DFT results

## Ni3Zn4 in C2/m, no. 12
DFT-PBEsol results
volume of the unit cell (14 atoms): 189.6 Å³